Calculated properties

Q: What does HSE06 + SOC give for the interface of GaAs with InGaP (87.5% In) on GaAs(001)?
A: The conduction band offset of the second layer with respect to the first layer is -0.133 eV, the valence band offset of the first layer with respect to the second layer is 0.322 eV, the calculated band gap of the first layer is 1.30 eV and the calculated band gap of the second layer is 1.49 eV.

Q: What does HSE06 + SOC give for GaAs0.6875Sb0.3125/In0.1875Al0.3125Ga0.5As on In0.25Al0.75As(001)?
A: The conduction band offset of the second layer with respect to the first layer is 0.0857 eV, the valence band offset of the first layer with respect to the second layer is 0.496 eV, the calculated band gap of the first layer is 0.834 eV and the calculated band gap of the second layer is 1.42 eV.